DFT results

* InScSr₂S₅ in Cmc2₁, orthorhombic: r²SCAN EFG tensor eigenvalue Vzz for Sc 1.02 ×10²¹ V/m², EFG asymmetry (Sc) 0.27, absolute value of eQV_zz/h at the scandium nucleus 5.44 MHz, highest Sc NQR frequency 1.16 MHz, EFG tensor eigenvalue Vzz for In 13.5 ×10²¹ V/m², EFG asymmetry (In) 0.75
* RhMn₃As₄ in P2/m, monoclinic: r²SCAN formation energy per atom -0.43 eV per atom